According to r2SCAN, Ga4RuNi3 in P4/mmm has a Ni 3d projected DOS at the Fermi level (states/eV per Ni atom) of 0.47, a Ru 4d projected DOS at the Fermi level (states/eV per Ru atom) of 0.48, a Ga 4s projected DOS at the Fermi level (states/eV per Ga atom) of 0.033 and a Ga 4p projected DOS at the Fermi level (states/eV per Ga atom) of 0.20. According to r2SCAN, W5VTa2 in I4/mmm has a Ta 5d projected DOS at the Fermi level (states/eV per Ta atom) of 0.28, a V 3d projected DOS at the Fermi level (states/eV per V atom) of 0.59 and a W 5d projected DOS at the Fermi level (states/eV per W atom) of 0.36. At the r2SCAN level, Sn2La4N in I4/mmm shows a La 5d projected DOS at the Fermi level (states/eV per La atom) of 0.95, a La 4f projected DOS at the Fermi level (states/eV per La atom) of 0.10, a Sn 5s projected DOS at the Fermi level (states/eV per Sn atom) of 0.006, a Sn 5p projected DOS at the Fermi level (states/eV per Sn atom) of 0.13 and a N 2p projected DOS at the Fermi level (states/eV per N atom) of 0.049. At the r2SCAN level, AgCuMgY in F-43m shows an Y 4d projected DOS at the Fermi level (states/eV per Y atom) of 1.47, a Cu 3d projected DOS at the Fermi level (states/eV per Cu atom) of 0.11 and an Ag 4d projected DOS at the Fermi level (states/eV per Ag atom) of 0.060. According to r2SCAN, Pt2Rh3Mn3 in Cmmm has a Mn 3d projected DOS at the Fermi level (states/eV per Mn atom) of 0.33, a Rh 4d projected DOS at the Fermi level (states/eV per Rh atom) of 0.95 and a Pt 5d projected DOS at the Fermi level (states/eV per Pt atom) of 0.44. According to r²SCAN+rVV10, Sn2Y6AsTe3 in C2/m has a Te 5p projected DOS at the Fermi level (states/eV per Te atom) of 0.054. At the r2SCAN level, AlIrSr in P4/nmm shows a Sr 4d projected DOS at the Fermi level (states/eV per Sr atom) of 0.24, an Ir 5d projected DOS at the Fermi level (states/eV per Ir atom) of 0.29 and an Al 3p projected DOS at the Fermi level (states/eV per Al atom) of 0.33. According to r²SCAN+rVV10, Sn3AgSe4 in Cmmm has an Ag 4d projected DOS at the Fermi level (states/eV per Ag atom) of 0.16, a Sn 5s projected DOS at the Fermi level (states/eV per Sn atom) of 0.26, a Sn 5p projected DOS at the Fermi level (states/eV per Sn atom) of 0.13 and a Se 4p projected DOS at the Fermi level (states/eV per Se atom) of 0.43. According to r2SCAN, Ir2BaSi2 in Fddd has a Ba 5d projected DOS at the Fermi level (states/eV per Ba atom) of 0.40, an Ir 5d projected DOS at the Fermi level (states/eV per Ir atom) of 0.68 and a Si 3p projected DOS at the Fermi level (states/eV per Si atom) of 0.26. At the r2SCAN level, Ga2Au4MgY in R-3m shows an Y 4d projected DOS at the Fermi level (states/eV per Y atom) of 0.69, an Au 5d projected DOS at the Fermi level (states/eV per Au atom) of 0.077, a Ga 4s projected DOS at the Fermi level (states/eV per Ga atom) of 0.067 and a Ga 4p projected DOS at the Fermi level (states/eV per Ga atom) of 0.46. According to r2SCAN, RhNbTa2 in Ama2 has a Ta 5d projected DOS at the Fermi level (states/eV per Ta atom) of 0.37, a Nb 4d projected DOS at the Fermi level (states/eV per Nb atom) of 0.47 and a Rh 4d projected DOS at the Fermi level (states/eV per Rh atom) of 0.32. At the r2SCAN level, ZnNiY in Pnma shows an Y 4d projected DOS at the Fermi level (states/eV per Y atom) of 0.71, a Ni 3d projected DOS at the Fermi level (states/eV per Ni atom) of 0.37 and a Zn 3d projected DOS at the Fermi level (states/eV per Zn atom) of 0.009. According to r2SCAN, In3Pt4La2Ge in P-4m2 has a Ge 4p projected DOS at the Fermi level (states/eV per Ge atom) of 0.29. According to r2SCAN, Rh3YP2 in C2/m has an Y 4d projected DOS at the Fermi level (states/eV per Y atom) of 0.21, a Rh 4d projected DOS at the Fermi level (states/eV per Rh atom) of 0.34 and a P 3p projected DOS at the Fermi level (states/eV per P atom) of 0.15. According to r2SCAN, CaYCu2 in P4/mmm has a Ca 3d projected DOS at the Fermi level (states/eV per Ca atom) of 0.63, an Y 4d projected DOS at the Fermi level (states/eV per Y atom) of 1.00 and a Cu 3d projected DOS at the Fermi level (states/eV per Cu atom) of 0.098. At the r2SCAN level, Sn2In3 in Immm shows an In 5s projected DOS at the Fermi level (states/eV per In atom) of 0.13, an In 5p projected DOS at the Fermi level (states/eV per In atom) of 0.28, a Sn 5s projected DOS at the Fermi level (states/eV per Sn atom) of 0.088 and a Sn 5p projected DOS at the Fermi level (states/eV per Sn atom) of 0.45.